Simulation summary

Within r²SCAN+rVV10, Th2Po (space group P4/nmm) is found to have a magnetic moment per formula unit of 0.00 μB.
Sc4Co3Ga (space group No. 123) was studied in SOGGA11 (remark: other calculations of this phase find no net moment), where its magnetic moment per formula unit equals 0.79 μB.
Within DFT (PBEsol), CrBe4Al (space group No. 156) is found to have a magnetic moment per formula unit of 0.93 μB.
Within r2SCAN meta-GGA, V3Fe8CdO16 (space group Pmm2) (remark: another spin order may be lower) is found to have a magnetic moment per formula unit of 2.69 μB.